Compound; Symmetry; Functional; Static relative permittivity εr screening a point charge
BaO3; Aea2; r2SCAN; 9.8